Calculated properties

At the DFT-HSE06 level, ZnCdCl4 [P2221] shows a computed band gap of 5.0 eV.